According to r2SCAN shifted to the HSE06 gap, IrGaSe3 in Pnma, No. 62 has a refractive index at 589 nm for light polarized along a of 3.09, a refractive index along the b axis at 589 nm of 3.34 and a real part of the refractive index for E ∥ c at 589 nm of 3.18. At the r2SCAN meta-GGA level, CaZn2As2 in P-3m1 shows a main Raman peak position of 70 cm-1, a % of total integrated Raman intensity in the dominant peak of 50, a scattering efficiency of the most intense Raman band of 1300 ×10⁻⁹ per cm per sr, a Raman scattering efficiency dS/dΩ summed over all modes of 2600 ×10⁻⁹ per cm per sr and a mean optical dielectric constant of 10.85. At the r2SCAN meta-GGA level, Rh5RuTi6 in Immm, No. 71 shows a minimum Ti–Rh interatomic distance of 2.59 Å and a minimum Ti–Ru interatomic distance of 2.66 Å. According to r2SCAN meta-GGA, Co2Na5S5 in I4mm, No. 107 has an EFG Vzz (Co) of 5.01 ×10²¹ V/m², an EFG asymmetry parameter η at the Co site of 0.09, a Co NQCC (absolute value) of 50.9 MHz and a highest ν_NQR(Co) of 10.9 MHz. According to r2SCAN+rVV10, C9H13ClNO2P in P-1, No. 2 has a B0 of 10 GPa. According to DFT (PBEsol), zinc-blende MgSe in F-43m (+2.25% biaxial strain in the (111) plane, other dimensions held) has a lowest ω_opt(Γ) (< 0 if imaginary) of 251.6 cm-1. At the PET-OMAD-S (machine-learned potential) level, Rh6NbTa in P4/mmm, No. 123 (remark: without LO-TO splitting) shows a highest-frequency Γ mode without LO–TO splitting of 226 cm-1. At the r2SCAN+rVV10 level, Rb2CsAt3 in P-3m1, No. 164 shows an EFG Vzz (Cs) of -1.68 ×10²¹ V/m², an EFG asymmetry parameter η at the Cs site of 0.00, a Cs NQCC (absolute value) of 0.139 MHz, a highest ν_NQR(Cs) of 0.030 MHz, an EFG Vzz (Rb) of 0.36 ×10²¹ V/m² and an EFG asymmetry parameter η at the Rb site of 0.00. At the DFT (PBEsol) level, W3V2N5 in P-6m2, No. 187 shows a ΔEf of -0.78 eV atom⁻¹. According to HSE06 hybrid DFT, a copper interstitial defect in ZnCs3H5 in I4/mcm, No. 140 has a (+1/0) CTL above the VBM of 2.98 eV, a (+1/0) CTL below the CBM of 0.73 eV, a (0/−1) CTL above the VBM of 3.30 eV and a (0/−1) CTL below the CBM of 0.41 eV. At the r2SCAN meta-GGA level, AlZnON in Pmc2_1, No. 26 (at 600 kelvin) shows a median mean free path Λ of thermal energy carriers of 62 nm, a median velocity of the phonons responsible for heat conduction of 3.9 km/s and a median lifetime of the phonons responsible for heat conduction of 17 ps. According to r2SCAN+rVV10, amorphous Hf77Al15Zr8 oxide (remark: a learned potential made the glass; this method failed its lab check; its conductivities tend to be low) has an AF thermal conductivity at 100 K of 0.403 W/m-K, an AF thermal conductivity at 150 K of 0.567 W/m-K, an AF thermal conductivity at 200 K of 0.695 W/m-K, an AF thermal conductivity at 250 K of 0.791 W/m-K, an AF thermal conductivity at 400 K of 0.948 W/m-K and an AF thermal conductivity at 500 K of 0.998 W/m-K. At the AM05+U level, Ba2NiF6 in I4/mmm shows a net magnetization of 0.22 Bohr magnetons per atom. According to r2SCAN meta-GGA, a two-dimensional (2D) nanosheet of VSe2 (vanadium(IV) selenide) has an electron affinity (EA) of 5.31 eV. At the r2SCAN meta-GGA level, Ca4ReN5 in I4 shows an ab-plane effective electron mass of 2.4 m_e and a c-axis electron effective mass of 7.0 m_e. At the r2SCAN+rVV10 level, amorphous As5Se68Te27 (remark: a learned potential made the glass; this method failed its lab check; its conductivities tend to be low) shows an AF thermal conductivity at 100 K of 0.127 W/m-K, an AF thermal conductivity at 150 K of 0.132 W/m-K, an AF thermal conductivity at 200 K of 0.134 W/m-K, an AF thermal conductivity at 250 K of 0.135 W/m-K, an AF thermal conductivity at 400 K of 0.136 W/m-K and an AF thermal conductivity at 500 K of 0.136 W/m-K. According to r2SCAN+U, UInTlCl6 in P-31c, No. 163 has a site-resolved magnetic moment (U) of 1.89 μ_B. At the r2SCAN meta-GGA level, IrNiZr4 in I422, No. 97 shows a ΔEf of -0.52 eV atom⁻¹. At the r2SCAN meta-GGA level, YbCa5O6 in C2/m, No. 12 shows a Ca 3d partial density of states at the Fermi level per eV per Ca atom of 0.010, an Yb 5d partial density of states at the Fermi level per eV per Yb atom of 0.003, an Yb 4f partial density of states at the Fermi level per eV per Yb atom of 2.68 and an O 2p partial density of states at the Fermi level per eV per O atom of 0.004. According to PET-MAD-S 1.6 (machine-learned potential), Al3GaLa in I4mm, No. 107 (remark: without LO-TO splitting) has a highest-frequency Γ mode without LO–TO splitting of 341 cm-1. At the r2SCAN+rVV10 level, ZrKSe2F in P2_1/m, No. 11 shows a minimum Zr–F interatomic distance of 2.00 Å, a minimum K–F interatomic distance of 2.57 Å and a minimum Zr–Se interatomic distance of 2.64 Å. At the MACE-MPA-0 (machine-learned potential) level, MgScBi in P4/nmm shows a ΔEf of -0.38 eV atom⁻¹. At the r2SCAN+rVV10 level, C10H14O2 in P2_1, No. 4 shows a carbon 2p occupation number per atom of 2.9, a C 2p-band center vs. VBM (occupied states) of -4.73 eV, a hydrogen 1s occupation number per atom of 0.7, a H 1s-band center vs. VBM (occupied states) of -5.47 eV, an oxygen 2p occupation number per atom of 4.7 and an O 2p-band center vs. VBM (occupied states) of -4.67 eV. According to r2SCAN meta-GGA, CsNbO9S2 in Pnma, No. 62 has an oxygen 2p occupation number per atom of 4.8 and an O 2p-band center vs. VBM (occupied states) of -2.69 eV.